Calculated properties

Rb2SeI4 in I4/mmm by r2SCAN+rVV10 -> ΔEf -1.0 eV/atom
Ti4PdCu in I422 by vdW-DF2 -> mean density of states in a window of roughly ±0.2 eV centred on EF 1.631 states/eV per atom, total energy with respect to the P4/mmm structure 152.4 meV per atom
SrYNi2As2 in P-3m1 by DFT (r2SCAN) -> magnitude of e²qQ/h at the As site 17.5 MHz, highest As NQR frequency 8.76 MHz
C6H16O14 in P-1 by HSE06+D3 -> calculated energy gap 6.9 eV
Ca2SrSn2O7 in I4/mmm by DFT (r2SCAN) (remark: without LO-TO splitting) -> highest optical phonon frequency at Γ 739 cm-1
InS (indium monosulfide) in Pnnm by DFT (r2SCAN) -> lowest zone-center optical phonon frequency (negative if imaginary) 41.42 cm-1, average electronic part of the relative permittivity 7.828, mean long-wavelength refractive index 2.798
Ca2Pd5Zn2Bi in P4/mbm by DFT (r2SCAN) -> Bi 6p PDOS per atom integrated over occupied states 3.7, normalized first moment of the occupied Bi 6p projected density of states about EF -3.36 eV
In2SiO5 in P-1, substitutional Ga on the In site (Ga_{In}) (site 4 of 4), 1 in every 8 substituted by DFT (LDA) (remark: doubtful: it includes the strain energy of another functional's geometry) -> substitution energy -0.7 eV